Simulation summary

Compound, Symmetry, System, Functional, Remark, Result
CrHgCsBr6, P312, -, r2SCAN+U+rVV10, -, volume 36.7 Å³ per atom
NiKP3O9, R3, -, r2SCAN+U and HSE06, -, electronic permittivity 2.30; ionic permittivity 2.35; refractive index 1.52; birefringence 0.002; reflectance below the gap 0.042; electronic polarisability 14.9 Å³ per formula unit
Pb2Si, Imma, -, r2SCAN meta-GGA, -, formation energy 0.29 eV per atom
MnPd4Al3, R-3m, -, r2SCAN meta-GGA, -, shear modulus 52.2 GPa; Young's modulus 141 GPa; Poisson ratio 0.35; density 8.10 g/cm³; hydrostatic bulk modulus 161 GPa; universal anisotropy index 2.2
YbO2H2Cl, Pnma, -, r2SCAN+rVV10, -, mean Bader charge (Yb) 2.21 e; mean Bader charge (O) -1.32 e; mean Bader charge (H) 0.59 e; mean Bader charge (Cl) -0.77 e
La2SnS4, I-42d, -, r2SCAN+rVV10, -, volume 23.8 Å³ per atom
La2Cs2SSe3, P3m1, +0.75% biaxial strain in the (0001) plane, WC, -, volume 34.4 Å³ per atom
IGZO (InGaZnO4), P2/m, "pair made of an In vacancy and a Hf-for-In substitution, an ordered alloy", HSE06 hybrid DFT, the host may rearrange around Hf_In–v_In(+1); Hf_In–v_In can rearrange into a lower defect, net spin moment (charge +1) 1 μB
InAu2Ag5, Pbam, -, r2SCAN meta-GGA, -, colour CIELAB (L*) 92; colour CIELAB (a*) -1; colour CIELAB (b*) 3; colour CIELAB (C*) 3
CuAu-ordered GaAlN2, P-4m2, at 600 K, r2SCAN meta-GGA, -, cubic forces at classical thermal displacements percent of harmonic 18; four phonon percent of heat carrying phonons scattering 5; tunnelling percent of conductivity 0.00
C13H8N2O5, P-1, -, r2SCAN+rVV10, -, mean Bader charge (C) 0.11 e; mean Bader charge (H) 0.12 e; mean Bader charge (O) -0.63 e; mean Bader charge (N) 0.37 e
HfSr3Ge2O9, P-3m1, -, r2SCAN meta-GGA, -, bulk modulus 184 GPa
SrCrF4, I4/mcm, no spin, r2SCAN meta-GGA, -, energy relative to the ferromagnetic start 3671 meV per Cr atom
manganese(III) sulfide (Mn2S3), R-3, "(0001) surface, outermost layer a half layer of Mn, subsurface 3 S", r2SCAN meta-GGA, -, moment within spheres of topmost atoms (Mn) 3.90 μB
MnZr4P6O24, R-3, -, HSE06 hybrid DFT, -, calculated least direct gap 5.82 eV
Ge3SeS2, P2_1/m, "F-for-Se substitution, in the growth that favours it most", r2SCAN+rVV10 with HSE06 band edges, -, formation energy with Fermi level at valence band top (charge +1) 0.55 eV; formation energy with Fermi level at valence band top (charge -1) 1.59 eV
C9H13Cl2N3O4PtS, P-1, -, r2SCAN+rVV10, -, field gradient Vzz (S) -8.43 ×10²¹ V/m²; field gradient's asymmetry (S) 0.66; quadrupole coupling size (S) 14.1 MHz; highest NQR line (S) 7.57 MHz
Ru2SrO6, P-31m, +1.6% biaxial strain in the (10-10) plane, GAM, -, lowest optical phonon at the zone centre (negative if imaginary) 104.9 cm⁻¹
Pnma Sb2Se3 (101)/P6_3/mmc MnTe (10-10) stack, -, -, r2SCAN+rVV10 with HSE06 band edges, -, valence offset (film less substrate) -0.642 eV; conduction offset (film less substrate) -0.367 eV
Al2CTe, I-42d, electrons, HSE06 + spin-orbit coupling, -, Seebeck coefficient at 900 K (doping 1e+18 per cm³) -490 μV/K; Seebeck coefficient at 900 K (doping 1e+19 per cm³) -296 μV/K; Seebeck coefficient at 900 K (doping 1e+20 per cm³) -130 μV/K
Ni2CoPtSi2, P4mm, on the lattice of PtPdNi2Si2, HSE06 hybrid DFT, without LO-TO splitting, highest zone-center phonon frequency 451 cm⁻¹
TaAg3Se2S2, Cmm2, positive charge carriers (holes), HSE06 + spin-orbit coupling, -, Seebeck coefficient at 600 K (doping 1e+18 per cm³) 642 μV/K; Seebeck coefficient at 600 K (doping 1e+19 per cm³) 446 μV/K; Seebeck coefficient at 600 K (doping 1e+20 per cm³) 264 μV/K; Seebeck coefficient at 600 K (doping 1e+21 per cm³) 115 μV/K
BaAl4O7, Pmn21, "Al vacancy, site 4b at 0.25 0.18 0.47, in the growth that favours it most", r2SCAN with HSE06 band edges, further charges may be stable, formation energy with Fermi level in mid gap 3.75 eV
TbLi2SbS4, P2/m, -, r2SCAN meta-GGA, -, electron density of states mass 1.2 m_e; effective density of conduction states at 300 K 3.4e+19 per cm³; distance to the next conduction band 0.11 eV; hole mass 0.38 m_e; hole density of states mass 0.48 m_e; effective density of valence states at 300 K 8.3e+18 per cm³
CuPtPS2, Cmc21, -, r2SCAN meta-GGA, -, rms displacement along one axis at 298 K (Cu) 0.098 Å; rms displacement along one axis at 298 K (Pt) 0.057 Å; rms displacement along one axis at 298 K (P) 0.063 Å; rms displacement along one axis at 298 K (S) 0.072 Å
VNa2CsSe4, I-42m, -, r2SCAN+rVV10, -, nearest neighbours (V–Se) 2.28 Å; nearest neighbours (Na–Se) 2.90 Å; nearest neighbours (Cs–Se) 3.64 Å
BaSi7N10, Pc, "Si on the N site, site 2a at 0.22 0.16 0.34", r2SCAN with HSE06 band edges, further charges may be stable, emission width at 300 K (hole capture at charge -1) 0.55 eV
F-43m ZnS (111)A/P-3m1 La2O3 (0001) stack, -, -, r2SCAN+rVV10 with HSE06 band edges, -, valence offset (film less substrate) 1.41 eV; conduction offset (film less substrate) -0.46 eV
Y4Ru3Zn, P4/mmm, -, r2SCAN meta-GGA, -, resistivity times mean free path along worst axis 17.1 ×10⁻¹⁶ Ω m²
LaOSe, Cmce, positive charge carriers (holes), HSE06 + spin-orbit coupling, -, Seebeck coefficient at 900 K (doping 1e+18 per cm³) 606 μV/K; Seebeck coefficient at 900 K (doping 1e+19 per cm³) 414 μV/K; Seebeck coefficient at 900 K (doping 1e+20 per cm³) 216 μV/K; Seebeck coefficient at 900 K (doping 1e+21 per cm³) 46 μV/K
Cd4Hg2S3TeSe2, Cm, -3.6% biaxial strain in the (001) plane, r2SCAN meta-GGA, -, lowest optical phonon at the zone centre (negative if imaginary) 15.25 cm⁻¹
Li2InAsI6, R-3, -, PBE0, -, calculated smallest direct gap 2.731 eV